Simulation summary

Task: estimate the r²SCAN result for Al5 As5 In1 P1 (Pmm2).
Answer: volume of the unit cell 279.5 Å³ and number of formula units Z 1

Q: What does PBE give for CoGe (P-62m)?
A: The unit cell volume is 83.76 Å³ and the number of atoms in the cell is 6.